| formula | symmetry | system | functional | result |
|---|---|---|---|---|
| SnAgPd<sub>4</sub> | C2/m, no. 12 | (100) face, 16.8 Å slab | MS-PBEl | density of states within about 0.2 eV of the Fermi level 0.473 states/eV per atom |
| ScI3 | R-3 | interstitial I | r2SCAN+rVV10 with HSE06 band edges | unpaired electrons (charge +1) 0.00; unpaired electrons (charge 0) 1; unpaired electrons (charge -1) 0.00 |
| Sn<sub>6</sub>Ni<sub>4</sub>Mg | I-42m, no. 121 | - | r²SCAN | permittivity at 633 nm (ε1) 0.97; permittivity at 633 nm (ε2) 20 |
| Sc<sub>2</sub>Cu<sub>2</sub>Sr<sub>3</sub>O<sub>5</sub>Se<sub>2</sub> | I4/mmm, no. 139 | - | r²SCAN | density 5.31 g/cm³ |